We ran r2SCAN on Hg3MgSTe3 in Amm2 and found that its volume of the unit cell is 522.6 Å³, its number of formula units Z is 2 and its volume per atom is 32.66 Å³.
When CmSeI in Pmmn is calculated with r2SCAN+rVV10, the unit cell volume is 220.2 Å³ and the number of atoms in the cell is 6.
We ran PBE on AgInS2 in R-3m and found that its unit cell volume (hexagonal axes, Z = 3) is 244.3 Å³.
We ran r2SCAN on HgS in Pmmn and found that its unit cell volume (12 atoms) is 341.9 Å³.
We ran PBE+U on NiCoO2 in R-3m and found that its unit cell volume (hexagonal axes) is 114.0 Å³, its number of formula units Z is 3 and its volume per atom is 9.499 Å³.
When InHgPSe in R3m is calculated with r2SCAN+rVV10, the unit-cell volume (hexagonal axes) is 323.8 Å³ and the number of atoms in the cell is 12.
We ran MACE-MPA-0 (machine-learned potential) on Pb4CdS5 in Immm and found that its volume of the unit cell is 518.3 Å³, its number of atoms in the cell is 20 and its volume per atom is 25.92 Å³.
We ran PBEsol on Al2ScBN4 in Pm and found that its volume of the conventional unit cell is 81.40 Å³, its number of atoms in the cell is 8 and its volume per atom is 10.17 Å³.
We ran r2SCAN+rVV10 on MnMgCs2Br6 in Fm-3m and found that its unit-cell volume is 1224 Å³ and its number of formula units Z is 4.
We ran LDA on ordered Zr0.5Ti0.5N in C2/m and found that its unit cell volume (24 atoms) is 251.7 Å³.
We ran MACE-MPA-0 (machine-learned potential) on HfSi3O8 in Immm and found that its unit cell volume (24 atoms) is 219.9 Å³.
We ran r2SCAN on CuLiSi2B12 in P-1 and found that its volume of the conventional unit cell (Z = 2) is 283.5 Å³.
When ZnCaAsCl in R-3m is calculated with LDA+U, the cell volume V (hexagonal axes) is 518.9 Å³ and the number of formula units Z is 6.
When ReO3 in P63/mmc is calculated with PBE, the cell volume is 108.0 Å³, the number of atoms in the cell is 8 and the volume per atom is 13.50 Å³.
We ran PET-OMAD-S (machine-learned potential) on ZnLi2Ge in F-43m and found that its unit-cell volume is 224.0 Å³ and its number of formula units Z is 4.
We ran r2SCAN+rVV10 on AlLiGeSe4 in I-4 and found that its unit-cell volume is 339.9 Å³ and its number of atoms in the cell is 14.
We ran PBE on AlScO3 in R3c and found that its volume of the conventional unit cell (hexagonal axes, Z = 6) is 301.5 Å³ and its volume per atom is 10.05 Å³.
When CoKB4O6F3 in P2_1/c is calculated with r2SCAN+U, the unit-cell volume (Z = 4) is 605.4 Å³.
When HfSiC2 in P63mc is calculated with MACE-MPA-0 (machine-learned potential) (remark: doubtful: it relaxed to a cell whose proportions differ from the given one's by over 8%), the volume of the unit cell is 104.4 Å³, the number of atoms in the cell is 8 and the volume per atom is 13.05 Å³.
We ran MACE-MPA-0 (machine-learned potential) on Hf4VCN4 in I4mm and found that its volume of the unit cell (Z = 2) is 227.3 Å³ and its volume per atom is 11.36 Å³.
We ran PBEsol on Cu4Ac4O4SeS3 in I4mm and found that its volume of the conventional unit cell (32 atoms) is 569.1 Å³.
We ran r2SCAN on BiIn in Fm-3m and found that its unit cell volume (Z = 4) is 244.1 Å³.
We ran r2SCAN on NaAsTeO6 in P-31c and found that its conventional cell volume (18 atoms) is 223.2 Å³.
When ZnMgRbBO3Br2 in R3 is calculated with PBEsol, the cell volume V (hexagonal axes, 27 atoms) is 635.5 Å³.
When MgLiSb in P4/nmm is calculated with r2SCAN, the cell volume V is 146.3 Å³, the number of atoms in the cell is 6 and the volume per atom is 24.39 Å³.
We ran r2SCANh on Li4CuAlSe4 in I-42m and found that its unit cell volume is 384.2 Å³ and its number of formula units Z is 2.
We ran HSE06 on Ga2Cu2SeTe3 in C2 and found that its unit cell volume (16 atoms) is 419.3 Å³.
When LaPt2SnSi in P4/nmm is calculated with r2SCAN, the cell volume V (10 atoms) is 203.1 Å³ and the volume per atom is 20.31 Å³.
When SrCl2F8 in I422 is calculated with r2SCAN+rVV10, the conventional cell volume (22 atoms) is 340.1 Å³.
We ran r2SCAN+D3(BJ) on C26H12F6P2S4 in P-1 and found that its volume of the unit cell is 1149 Å³ and its number of atoms in the cell is 100.
When AgNi4Sb in C2/m is calculated with HSE06, the unit cell volume is 156.2 Å³, the number of atoms in the cell is 12 and the volume per atom is 13.02 Å³.
We ran r2SCAN on Cr3Sc2O12 in P-3 and found that its volume of the conventional unit cell is 343.1 Å³ and its number of atoms in the cell is 34.